Simulation summary

formula & symmetry & functional & result \\
\hline
CoMoNbTi & No. 216 & r²SCAN + SOC & orbital contribution to the Mo magnetic moment with spins oriented along the c axis -0.002 Bohr magnetons; orbital contribution to the Co magnetic moment with spins oriented along the c axis 0.050 Bohr magnetons; orbital contribution to the Mo magnetic moment with spins oriented along the a axis -0.003 Bohr magnetons; orbital contribution to the Co magnetic moment with spins oriented along the a axis 0.050 Bohr magnetons \\
PtRhNiZr & No. 47 & r²SCAN + SOC & orbital contribution to the Zr magnetic moment with spins oriented along the c axis -0.002 Bohr magnetons; orbital contribution to the Pt magnetic moment with spins oriented along the c axis 0.032 Bohr magnetons; orbital contribution to the Zr magnetic moment with spins oriented along the a axis -0.002 Bohr magnetons; orbital contribution to the Ni magnetic moment with spins oriented along the a axis 0.026 Bohr magnetons \\
Ti2TaPt9 & P4/mmm & r²SCAN + SOC & orbital contribution to the Ti magnetic moment with spins oriented along the c axis 0.006 Bohr magnetons; orbital contribution to the Ta magnetic moment with spins oriented along the c axis -0.013 Bohr magnetons; orbital contribution to the Ti magnetic moment with spins oriented along the a axis 0.011 Bohr magnetons \\
Co$_6$Fe & No. 148 & r²SCAN + SOC & orbital contribution to the Co magnetic moment with spins oriented along the c axis 0.066 Bohr magnetons; orbital contribution to the Co magnetic moment with spins oriented along the a axis 0.066 Bohr magnetons \\
Zr2Fe2Zn & Immm & r²SCAN + SOC & orbital contribution to the Zr magnetic moment with spins oriented along the c axis -0.001 Bohr magnetons \\
IrRhCr$_2$ & No. 65 & r²SCAN + SOC & orbital contribution to the Cr magnetic moment with spins oriented along the c axis 0.023 Bohr magnetons; orbital contribution to the Cr magnetic moment with spins oriented along the a axis 0.022 Bohr magnetons \\
BaCoP$_2$O$_8$ & No. 148 & r²SCAN + SOC & orbital moment per Co atom for M ∥ [0.04 1 0.51] 0.019 Bohr magnetons; orbital moment per Co atom for M ∥ [−0.56 1 −0.10] 0.042 Bohr magnetons \\
NiNbSi$_2$ & No. 129 & r²SCAN + SOC & orbital contribution to the Ni magnetic moment with spins oriented along the c axis 0.028 Bohr magnetons; orbital contribution to the Nb magnetic moment with spins oriented along the a axis 0.000 Bohr magnetons \\
full-Heusler GaMnCo$_2$ & - & r²SCAN + SOC & orbital contribution to the Co magnetic moment with spins oriented along the a axis 0.014 Bohr magnetons; orbital contribution to the Mn magnetic moment with spins oriented along the a axis 0.013 Bohr magnetons \\
MnCrB$_3$ & No. 63 & r²SCAN + SOC & orbital contribution to the Cr magnetic moment with spins oriented along the c axis -0.012 Bohr magnetons \\
WMnCaSrO$_6$ & No. 216 & r²SCAN + SOC & μ$_{orb}$ of Mn (spins ∥ [110]) 0.020 Bohr magnetons \\
MnRhGa & P63/mmc & r²SCAN + SOC & orbital contribution to the Rh magnetic moment with spins oriented along the c axis 0.006 Bohr magnetons; orbital contribution to the Rh magnetic moment with spins oriented along the a axis 0.005 Bohr magnetons \\
PtMn$_2$Cr & No. 123 & r²SCAN + SOC & orbital contribution to the Cr magnetic moment with spins oriented along the c axis 0.007 Bohr magnetons; orbital contribution to the Cr magnetic moment with spins oriented along the a axis -0.001 Bohr magnetons \\
MnTh2N3 & Immm & r²SCAN + SOC & orbital contribution to the Mn magnetic moment with spins oriented along the a axis 0.003 Bohr magnetons; orbital moment per Mn atom for M ∥ [0 0.03 1] 0.026 Bohr magnetons \\
Ga$_2$Mn$_5$V & No. 139 & r²SCAN + SOC & orbital contribution to the V magnetic moment with spins oriented along the c axis -0.022 Bohr magnetons; orbital contribution to the V magnetic moment with spins oriented along the a axis -0.022 Bohr magnetons \\
VSnRbCl$_6$ & No. 149 & r²SCAN + SOC & orbital contribution to the V magnetic moment with spins oriented along the c axis -0.022 Bohr magnetons; μ$_{orb}$ of V (spins ∥ [1 $\bar{1}$ 0]) -0.040 Bohr magnetons \\
Mg3Cr2Al18 & Fd-3m & r²SCAN + SOC & orbital contribution to the Cr magnetic moment with spins oriented along the a axis -0.004 Bohr magnetons \\
CoK$_2$FrO$_2$ & No. 139 & r²SCAN + SOC & orbital contribution to the Co magnetic moment with spins oriented along the a axis 0.064 Bohr magnetons \\
CuMgMn3O8 & C2/m & r²SCAN + SOC & orbital moment per Cu atom for M ∥ [0.19 0 1] 0.028 Bohr magnetons; Cu orbital magnetic moment (spin quantization axis along b) 0.029 Bohr magnetons \\
RhCoMn$_6$ & No. 123 & r²SCAN + SOC & orbital contribution to the Co magnetic moment with spins oriented along the c axis 0.048 Bohr magnetons; orbital contribution to the Rh magnetic moment with spins oriented along the c axis 0.019 Bohr magnetons; orbital contribution to the Co magnetic moment with spins oriented along the a axis 0.048 Bohr magnetons \\
IrCoHf$_2$ & No. 123 & r²SCAN + SOC & orbital contribution to the Co magnetic moment with spins oriented along the c axis 0.072 Bohr magnetons; orbital contribution to the Co magnetic moment with spins oriented along the a axis 0.072 Bohr magnetons \\
SnFe$_3$Ti$_2$ & No. 194 & r²SCAN + SOC & orbital contribution to the Sn magnetic moment with spins oriented along the a axis 0.003 Bohr magnetons \\
InZnFe$_6$N$_2$ & No. 166 & r²SCAN + SOC & orbital contribution to the In magnetic moment with spins oriented along the a axis 0.000 Bohr magnetons \\
Pb2MnWO6 & Fm-3m & r²SCAN + SOC & μ$_{orb}$ of Mn (spins ∥ [1 1 $\bar{1}$]) 0.016 Bohr magnetons; μ$_{orb}$ of Mn (spins ∥ [1 $\bar{1}$ 0]) 0.016 Bohr magnetons \\
C$_{22}$H$_{24}$CuN$_6$O$_{10}$ & No. 2 & r²SCAN + SOC & orbital moment per Cu atom for M ∥ [1 0.83 0.35] 0.022 Bohr magnetons; orbital moment per Cu atom for M ∥ [−0.83 1 −0.34] 0.025 Bohr magnetons \\
VAl$_2$La$_3$O$_9$ & No. 12 & r²SCAN + SOC & V orbital magnetic moment (spin quantization axis along b) -0.036 Bohr magnetons \\
Nb2FeB2 & P4/mbm & r²SCAN + SOC & orbital contribution to the Fe magnetic moment with spins oriented along the c axis 0.044 Bohr magnetons; orbital contribution to the Fe magnetic moment with spins oriented along the a axis 0.048 Bohr magnetons \\
NaF2 & Immm & r²SCAN + SOC & orbital moment per F atom for M ∥ [0 1 0.20] 0.000 Bohr magnetons; orbital contribution to the F magnetic moment with spins oriented along the a axis 0.004 Bohr magnetons \\
SnCr$_2$TeO$_8$ & No. 65 & r²SCAN + SOC & orbital contribution to the Cr magnetic moment with spins oriented along the c axis -0.030 Bohr magnetons \\
AgCo$_2$Sc$_3$ & No. 123 & r²SCAN + SOC & orbital contribution to the Co magnetic moment with spins oriented along the c axis 0.041 Bohr magnetons; orbital contribution to the Co magnetic moment with spins oriented along the a axis 0.044 Bohr magnetons \\
C$_{28}$H$_{28}$CuN$_{14}$ & No. 2 & r²SCAN + SOC & orbital moment per Cu atom for M ∥ [1 −0.45 −0.25] 0.022 Bohr magnetons; orbital moment per Cu atom for M ∥ [0.46 −0.21 1] 0.023 Bohr magnetons \\
GaIr$_2$Mn$_2$Ti$_2$Ge & No. 115 & r²SCAN + SOC & orbital contribution to the Ir magnetic moment with spins oriented along the c axis 0.007 Bohr magnetons \\